ordered ZrS0.4Se1.6 (space group P-3m1) / optB88-vdW / cell volume V (15 atoms): 381.9 Å³ / volume per atom: 25.46 Å³